{"compound": "LiNbFeSn", "space_group": "F-43m", "method": "r2SCAN meta-GGA", "electron band mass [mₑ]": 0.48}
{"compound": "CdZrN2", "space_group": "P3m1", "system": "constrained to the ZnZrN2 lattice", "method": "vdW-DF3-opt1", "electron band mass [mₑ]": 0.42}
{"compound": "HgRh2S4", "space_group": "Fd-3m", "method": "r2SCAN meta-GGA", "electron band mass [mₑ]": 0.36}
{"compound": "KAgSe2", "space_group": "C2/c", "method": "r2SCAN+rVV10", "electron band mass [mₑ]": 0.56}
{"compound": "Tl3MoO3F3", "space_group": "R3", "method": "r2SCAN meta-GGA", "electron band mass [mₑ]": 3.10}
{"compound": "BiInSe3", "space_group": "Pnma", "method": "r2SCAN+rVV10", "electron band mass [mₑ]": 0.39}
{"compound": "SnCl4·3H2O", "space_group": "P2_1/c", "method": "r2SCAN+rVV10", "electron band mass [mₑ]": 0.95}
{"compound": "GeBr4", "space_group": "P21/c", "method": "r2SCAN+rVV10", "electron band mass [mₑ]": 3.40}
{"compound": "SrCaTi2F10", "space_group": "C2", "method": "r2SCAN meta-GGA", "remark": "doubtful", "electron band mass [mₑ]": 4.92}
{"compound": "LaSH", "space_group": "P-6m2", "method": "WC", "electron band mass [mₑ]": 0.39}
{"compound": "TlIn4IBr4", "space_group": "Imm2", "method": "DFT (PBEsol)", "remark": "doubtful", "electron band mass [mₑ]": 0.24}
{"compound": "zinc-blende GaN", "system": "uniaxial strain ∥ [110]: +1.6%", "method": "DFT-LDA", "electron band mass [mₑ]": 0.16, "observed": "unstrained GaN (zincblende, F-43m): electron mass 0.15 m_e"}
{"compound": "Sr4SbTe2Cl", "space_group": "I4/mmm", "method": "r2SCAN meta-GGA", "remark": "doubtful", "electron band mass [mₑ]": 0.38}
{"compound": "Na2Hf(PO4)2", "space_group": "P-3", "method": "r2SCAN meta-GGA", "electron band mass [mₑ]": 2.70}
{"compound": "HgReO4", "space_group": "P2_1/c", "method": "r2SCAN+rVV10", "electron band mass [mₑ]": 2.70}
{"compound": "TlFeI3", "space_group": "Pnma", "method": "r2SCAN+U+rVV10", "electron band mass [mₑ]": 3.90}
{"compound": "RbLa2CuS4", "space_group": "Cmcm", "method": "r2SCAN+rVV10", "electron band mass [mₑ]": 0.79}
{"compound": "Al4PAs3", "space_group": "Pmm2", "method": "DFT-LDA", "electron band mass [mₑ]": 0.37}
{"compound": "Cs2CuBrCl6", "space_group": "I4/mmm", "system": "shear strain of +4.5% between the [001] and [100] directions", "method": "HSE06 hybrid DFT", "electron band mass [mₑ]": 0.65}
{"compound": "SiGeC2", "space_group": "P3m1", "system": "at 4 GPa", "method": "DFT (PBEsol)", "electron band mass [mₑ]": 0.39}
{"compound": "Au3P11", "space_group": "Cm", "method": "r2SCAN meta-GGA", "electron band mass [mₑ]": 0.53}
{"compound": "Cs3Bi2PuTe6", "space_group": "C2/m", "method": "r2SCAN+rVV10", "electron band mass [mₑ]": 25.00}
{"compound": "Mg2AsN3", "space_group": "Cmc21", "method": "DFT (PBEsol)", "electron band mass [mₑ]": 0.27}
{"compound": "RbSO4F", "space_group": "P-1", "method": "r2SCAN meta-GGA", "electron band mass [mₑ]": 16.00}
{"compound": "vacancy-ordered double perovskite Rb2PtCl6", "system": "(001) biaxial strain, ε = +1%", "method": "r2SCAN meta-GGA", "remark": "doubtful", "electron band mass [mₑ]": 0.77}
{"compound": "Ba2SrO3", "space_group": "Immm", "method": "r2SCAN meta-GGA", "electron band mass [mₑ]": 0.52}
{"compound": "Ca2Sc3GaTe8", "space_group": "Pm", "method": "HLE17", "electron band mass [mₑ]": 1.02}
{"compound": "NaSrInCl6", "space_group": "P-31c", "method": "r2SCAN+rVV10", "electron band mass [mₑ]": 0.85}
{"compound": "YGaO3", "space_group": "C2/c", "method": "r2SCAN meta-GGA", "electron band mass [mₑ]": 0.44}
{"compound": "Ba3Ca(CN2)N2", "space_group": "Pnma", "method": "r2SCAN meta-GGA", "electron band mass [mₑ]": 0.95}
{"compound": "Cd2P6O17", "space_group": "P21/c", "method": "r2SCAN meta-GGA", "electron band mass [mₑ]": 0.56}
{"compound": "YHfNO2", "space_group": "I212121", "system": "at 10 GPa", "method": "TASK", "electron band mass [mₑ]": 0.58}